Computed values

With r2SCAN+rVV10 with HSE06 band edges, we obtain for interstitial H in KInBr3 (P-3) a zero phonon line (hole capture at charge 0) of 2.19 eV, a relaxation energy (hole capture at charge 0) of 0.86 eV, an emission peak if radiative (hole capture at charge 0) of 1.34 eV and an emission width at 300 K (hole capture at charge 0) of 0.50 eV.

With r²SCAN, we obtain for AcOCl (P4/nmm) (at 600 K) a median speed (heat carriers along the worst direction) of 1.4 km/s and a median lifetime (heat carriers along the worst direction) of 6.8 ps.